DFT results

orthorhombic Al5Pt2La (space group Immm); r²SCAN; first-step magnesium uptake by weight of starting material 2.1 %
Sc7Si2Te2 (space group Imm2); r²SCAN; first-step magnesium uptake by weight of starting material 45.3 %